Crystal; Space group; Case; Method; Result
CsCl-type CaTl; Pm-3m; -; Eliashberg theory (on r²SCAN's linear response, with PBEsol's spin-orbit correction); "electronic heat capacity coefficient calculated with r2SCAN, after any correction for spin-orbit interaction 3.25 mJ/(mol K²); anisotropic Migdal–Eliashberg critical temperature T_c (r²SCAN, SOC-corrected where applicable) 0.7 K; λ 0.53; isotropic Eliashberg T_c 0.7 K; clean-limit λ_L (r2SCAN, SOC-corrected where applicable) 41 nm; coherence length ξ of the defect-free superconductor from r2SCAN, with any correction for spin-orbit interaction 1261 nm"
hexagonal InTi3N2; P63/mmc, hexagonal; -; r²SCAN with the coupling to phonons; electronic heat capacity coefficient calculated with r2SCAN, after any correction for spin-orbit interaction 13.22 mJ/(mol K²)
orthorhombic La4Pt3Zn; Pmm2, orthorhombic; -; Eliashberg theory (on r²SCAN's linear response, with PBEsol's spin-orbit correction); "electronic heat capacity coefficient calculated with r2SCAN, after any correction for spin-orbit interaction 21.02 mJ/(mol K²); anisotropic Migdal–Eliashberg critical temperature T_c (r²SCAN, SOC-corrected where applicable) 0.7 K; r2SCAN electron-phonon coupling constant λ including any spin-orbit correction 0.52; r2SCAN superconducting transition temperature from isotropic Eliashberg theory including any spin-orbit correction 0.7 K; clean-limit λ_L (r2SCAN, SOC-corrected where applicable) 67 nm; coherence length ξ of the defect-free superconductor from r2SCAN, with any correction for spin-orbit interaction 539 nm"
hexagonal Hf5Si3N; P63/mcm, hexagonal; -; Eliashberg theory (on r²SCAN's linear response, with PBEsol's spin-orbit correction); "electronic heat capacity coefficient calculated with r2SCAN, after any correction for spin-orbit interaction 8.80 mJ/(mol K²); anisotropic Migdal–Eliashberg critical temperature T_c (r²SCAN, SOC-corrected where applicable) 0.1 K; λ 0.36; r2SCAN superconducting transition temperature from isotropic Eliashberg theory including any spin-orbit correction 0.0 K; λ × mean-squared phonon energy from r2SCAN (SOC correction included, if any) 177 meV²; logarithmic average phonon frequency ω_log 15.1 meV"
tetragonal SrAu2Al2; P4/nmm, tetragonal; -; Eliashberg theory (on r²SCAN's linear response, with PBEsol's spin-orbit correction); "electronic heat capacity coefficient calculated with r2SCAN, after any correction for spin-orbit interaction 7.90 mJ/(mol K²); anisotropic Migdal–Eliashberg critical temperature T_c (r²SCAN, SOC-corrected where applicable) 1.0 K; λ 0.54; isotropic Eliashberg T_c 0.9 K; clean-limit λ_L (r2SCAN, SOC-corrected where applicable) 53 nm; coherence length ξ of the defect-free superconductor from r2SCAN, with any correction for spin-orbit interaction 606 nm"
cubic Sc3MgO; Pm-3m, cubic; -; r²SCAN with the coupling to phonons; electronic heat capacity coefficient calculated with r2SCAN, after any correction for spin-orbit interaction 7.31 mJ/(mol K²)
orthorhombic Sc3SbTe2; Immm, orthorhombic; -; Eliashberg theory (on r²SCAN's linear response, with PBEsol's spin-orbit correction); "electronic heat capacity coefficient calculated with r2SCAN, after any correction for spin-orbit interaction 12.36 mJ/(mol K²); anisotropic Migdal–Eliashberg critical temperature T_c (r²SCAN, SOC-corrected where applicable) 0.2 K; λ 0.38; isotropic Eliashberg T_c 0.2 K; clean-limit λ_L (r2SCAN, SOC-corrected where applicable) 56 nm; coherence length ξ of the defect-free superconductor from r2SCAN, with any correction for spin-orbit interaction 2859 nm"
tetragonal NbTcN; P4/nmm, tetragonal; spin-orbit: if heavy; r²SCAN with the coupling to phonons; electronic heat capacity coefficient calculated with r2SCAN, after any correction for spin-orbit interaction 5.54 mJ/(mol K²)
Y2Sc2O; P4/mmm; -; r²SCAN with the coupling to phonons; electronic heat capacity coefficient calculated with r2SCAN, after any correction for spin-orbit interaction 18.87 mJ/(mol K²)
trigonal YZnAlGe2; P3m1, trigonal; -; r²SCAN with the coupling to phonons; electronic heat capacity coefficient calculated with r2SCAN, after any correction for spin-orbit interaction 2.38 mJ/(mol K²)
NaCl-type ScBi; -; -; Eliashberg theory (on r²SCAN's linear response, with PBEsol's spin-orbit correction); "electronic heat capacity coefficient calculated with r2SCAN, after any correction for spin-orbit interaction 0.92 mJ/(mol K²); anisotropic Migdal–Eliashberg critical temperature T_c (r²SCAN, SOC-corrected where applicable) 0.0 K; λ 0.11; r2SCAN superconducting transition temperature from isotropic Eliashberg theory including any spin-orbit correction 0.0 K; λ × mean-squared phonon energy from r2SCAN (SOC correction included, if any) 38 meV²; logarithmic average phonon frequency ω_log 14.6 meV"
alpha-Pt2Si; -; -; Eliashberg theory (on r²SCAN's linear response, with PBEsol's spin-orbit correction); "electronic heat capacity coefficient calculated with r2SCAN, after any correction for spin-orbit interaction 2.25 mJ/(mol K²); anisotropic Migdal–Eliashberg critical temperature T_c (r²SCAN, SOC-corrected where applicable) 0.3 K; r2SCAN electron-phonon coupling constant λ including any spin-orbit correction 0.27; r2SCAN superconducting transition temperature from isotropic Eliashberg theory including any spin-orbit correction 0.0 K; twice the first moment of the Eliashberg function α²F(ω) 117 meV²; Allen-Dynes logarithmic average frequency ω_ln (r2SCAN, any SOC correction included) 11.9 meV"
Ba2Ag3InSn4; P-4m2; -; Eliashberg theory (on r²SCAN's linear response, with PBEsol's spin-orbit correction); "electronic heat capacity coefficient calculated with r2SCAN, after any correction for spin-orbit interaction 17.00 mJ/(mol K²); anisotropic Migdal–Eliashberg critical temperature T_c (r²SCAN, SOC-corrected where applicable) 1.8 K; r2SCAN electron-phonon coupling constant λ including any spin-orbit correction 0.69; r2SCAN superconducting transition temperature from isotropic Eliashberg theory including any spin-orbit correction 1.6 K; clean-limit λ_L (r2SCAN, SOC-corrected where applicable) 63 nm; coherence length ξ of the defect-free superconductor from r2SCAN, with any correction for spin-orbit interaction 324 nm"
tetragonal Ti2WPd; P4/mmm, tetragonal; -; Eliashberg theory (on r²SCAN's linear response, with PBEsol's spin-orbit correction); "electronic heat capacity coefficient calculated with r2SCAN, after any correction for spin-orbit interaction 8.43 mJ/(mol K²); anisotropic Migdal–Eliashberg critical temperature T_c (r²SCAN, SOC-corrected where applicable) 0.5 K; λ 0.39; r2SCAN superconducting transition temperature from isotropic Eliashberg theory including any spin-orbit correction 0.3 K; clean-limit λ_L (r2SCAN, SOC-corrected where applicable) 54 nm; coherence length ξ of the defect-free superconductor from r2SCAN, with any correction for spin-orbit interaction 1445 nm"